Calculated properties

Q: What does PET-OMAD-S (machine-learned potential) give for MgZn2Se3 [Imm2]?
A: The cell volume is 283.1 Å³ and the number of formula units Z is 2.